rVV10 run on NbMo₃Se₅Te₃ in P3m1, trigonal finished: energy of formation = -0.46 eV per atom
r2SCAN meta-GGA run on Mn₃Ru in Cmcm, orthorhombic finished: colour CIELAB (L*) = 79, colour CIELAB (a*) = 1, colour CIELAB (b*) = 0.00, colour CIELAB (C*) = 1
r2SCAN meta-GGA run on K₂ScNp₃O₁₂ in R3̄m, rhombohedral finished: states at Fermi level with spin-orbit coupling = 0.53 per eV per atom
r2SCAN meta-GGA run on TmCo₄B in P6/mmm, hexagonal (remark: 4f moments left out) finished: log moment slope with log volume = 1.23, hydrostatic bulk modulus = 172 GPa
r2SCAN meta-GGA run on Ca₇Ni₄Si₁₃ in P4/m, tetragonal finished: mean Bader basin volume (Ca) = 12.6 Å³, mean Bader basin volume (Ni) = 15.4 Å³, mean Bader basin volume (Si) = 20.8 Å³
r2SCAN meta-GGA run on ZrNb(PO4)3 in R3c finished: electron Frohlich coupling = 5.41, electron polaron binding = 518 meV, hole Frohlich coupling = 8.16, mean longitudinal polar phonon = 88 meV
r²SCAN+rVV10 run on Rb3La2NpTe6 in C2/m finished: sizes of spin moments (with spin-orbit coupling, Np) = 3.71 μB, net spin moment (with spin-orbit coupling) = 3.88 μB per formula unit
r²SCAN+rVV10 with HSE06 band edges run on I4̄2m Cu₂HgSiTe₄(001)/Amm2 barium titanate (100) heterojunction finished: valence offset (film less substrate) = 2.86 eV, conduction offset (film less substrate) = 0.0425 eV
r²SCAN with HSE06 band edges run on AgAlO₂ in P6₃/mmc, hexagonal, native O interstitial, in equilibrium with the phases into which the crystal would decompose finished: formation energy with Fermi level at valence band top (charge 0) = 3.81 eV, formation energy with Fermi level at valence band top (charge -1) = 5.89 eV, formation energy with Fermi level at valence band top (charge -2) = 8.25 eV
HSE06 hybrid DFT run on β-Si₃N₄, Ge substitutional on Si complexed with Si on the N site (remark: Ge_Si–Si_N can rearrange into a lower defect) finished: net spin moment (charge +3) = 0 μB, net spin moment (charge +2) = 1 μB, net spin moment (charge -1) = 0 μB
r2SCAN meta-GGA run on Co₇ZnN₂(100) slab in Fm3̄m, cubic finished: surface energy = 1.80 J/m²
r²SCAN+U run on LiCeSn2Br8 in P2/m finished: mean Bader charge (Li) = 0.92 e, mean Bader charge (Ce) = 2.00 e, mean Bader charge (Sn) = 1.22 e, mean Bader charge (Br) = -0.67 e
r2SCAN meta-GGA run on ScMg2Zn3 in P4/mmm finished: permittivity at 633 nm (ε1) = -9.2, permittivity at 633 nm (ε2) = 18
r²SCAN with HSE06 band edges run on Al₂Se₃ in Cc, monoclinic, Mn substitutional on Al, site 4a at 0 0.07 0 finished: emission width at 300 K (electron capture at charge 0) = 0.31 eV
r2SCAN meta-GGA run on BaCa3S4 in Cmmm finished: energy of formation = -2.41 eV per atom
r2SCAN meta-GGA run on NbRu₃Al₂ in P4/mmm, tetragonal finished: unscreened plasma energy of free electrons = 4.88 eV, least unscreened plasma energy over polarisations = 4.65 eV, lowest plasmon = 23.37 eV, sunlight absorbed by an opaque piece = 48 %, daylight through a 10 nm film = 17 %, width of hyperbolic range = 0.00 eV